Calculated properties

When tetragonal NiRuSi₂ (P4/mmm) is calculated with GGA-PBEsol, the volume of the conventional unit cell is 46.66 Å³, the number of atoms in the cell is 4 and the volume per atom is 11.66 Å³.
We ran PBE+U on cubic Pt₄Co₃CaO₁₂ (Im3̄) and found that its cell volume is 443.2 Å³ and its number of formula units Z is 2.
We ran GGA-PBEsol on InAlP2 (C2/m) and found that its unit cell volume (8 atoms) is 145.0 Å³.
When orthorhombic Ti₄GeC₂ (Cmcm) is calculated with r²SCAN, the volume of the conventional unit cell (28 atoms) is 361.2 Å³ and the volume per atom is 12.90 Å³.
We ran SCAN on tetragonal Ag₂MgGeSe₄ (I4̄2m) and found that its unit cell volume (16 atoms) is 410.5 Å³ and its volume per atom is 25.66 Å³.
We ran HISS on tetragonal AuSc₂Hf (P4/mmm) and found that its conventional cell volume (4 atoms) is 86.92 Å³ and its volume per atom is 21.73 Å³.
When monoclinic Sn₂HfSe₆ (C2/m) is calculated with r2SCAN+rVV10, the unit cell volume (Z = 2) is 472.1 Å³.
When orthorhombic SnMgO₃ (Pbca) is calculated with r²SCAN, the conventional cell volume is 1030 Å³, the number of formula units Z is 16 and the volume per atom is 12.88 Å³.
When ZrGe7 (Imma) is calculated with r²SCAN, the cell volume is 708.5 Å³ and the number of atoms in the cell is 32.
We ran GGA-PBEsol on tetragonal Al₃Ru₂ (I4/mmm) and found that its conventional cell volume is 134.6 Å³ and its number of atoms in the cell is 10.
We ran PET-MAD-S 1.6 (machine-learned potential) on rhombohedral RbIF₆ (R3̄m) and found that its volume of the conventional unit cell (hexagonal axes) is 421.1 Å³ and its number of formula units Z is 3.
When orthorhombic Au₂TlRbI₄ (I222) is calculated with r²SCAN, the volume of the unit cell (16 atoms) is 653.1 Å³ and the volume per atom is 40.82 Å³.
When monoclinic Sr₂GeTe₄ (P2₁/m) is calculated with GGA-PBEsol, the volume of the unit cell (Z = 2) is 471.5 Å³ and the volume per atom is 33.68 Å³.
When monoclinic AgNa₂Cl₃ (C2/m) is calculated with N12, the conventional cell volume is 259.8 Å³ and the number of atoms in the cell is 12.
When W6NiGa (Pm-3) is calculated with GGA-PBEsol, the volume of the unit cell is 118.7 Å³ and the number of formula units Z is 1.
When orthorhombic NbMnO₄ (Cmmm) is calculated with GGA-PBEsol (remark: not the ground state), the unit cell volume is 133.2 Å³ and the number of formula units Z is 2.